CdCsFeH6Rb (space group #156) / r²SCAN / mean electron effective mass 1.47 electron masses
H6NaRuSc (space group #216) / r²SCAN / mean electron effective mass 0.83 electron masses
AsIrNaO6 (space group #163) / r²SCAN / mean electron effective mass 1.80 electron masses
F6RbSe (space group #166) / r²SCAN / mean electron effective mass 7.00 electron masses
C6H4BBrO2 (space group #15), (001)-plane biaxial strain: -1.5% / rVV10 / mean electron effective mass 1.40 electron masses
ZnSeO4·H2O (space group C2/c) / r²SCAN / mean electron effective mass 0.48 electron masses
LuP5O14 (space group C2/c) / r²SCAN / mean electron effective mass 0.54 electron masses
AlGaK4Li2P4 (space group #23), (001)-plane biaxial strain: +1.5% / r²SCAN / mean electron effective mass 0.65 electron masses